Computed values

PbHgS2 (R-3m); DFT (r2SCAN); cell volume (hexagonal axes) 284.6 Å³; number of atoms in the cell 12; volume per atom 23.72 Å³
scandium copper indium oxide (ScCu2InO4) (P-3m1); DFT (r2SCAN); cell volume (8 atoms) 105.5 Å³
Sr2Pd3ZnAlGa3 (Cm); PET-OMat-S (machine-learned potential); cell volume 827.0 Å³; number of atoms in the cell 40
B2 TiPt (Pm-3m); hybrid DFT (HSE06); cell volume (Z = 1) 31.46 Å³; volume per atom 15.73 Å³